{"compound": "Nb3Cl8 (triniobium octachloride)", "space_group": "R-3m, rhombohedral", "method": "r2SCAN+rVV10", "hole mass (in the ab plane) [m_e]": 3.5, "hole mass (along c) [m_e]": 5.3}
{"compound": "Cs4PbMg3F12", "space_group": "R-3m", "method": "r2SCAN", "hole mass (in the ab plane) [m_e]": 3.8}
{"compound": "C19H21NO3", "space_group": "P1, triclinic", "method": "r2SCAN+rVV10", "hole mass (at 21° from [101]) [m_e]": 11, "hole mass (at 13° from [1−1−1]) [m_e]": 16, "hole mass (at 9° from [11−1]) [m_e]": 22}
{"compound": "CrO6TiZr", "space_group": "P42nm, tetragonal", "method": "r2SCAN+U", "hole mass (in the ab plane) [m_e]": 2.1, "hole mass (along c) [m_e]": 3.3}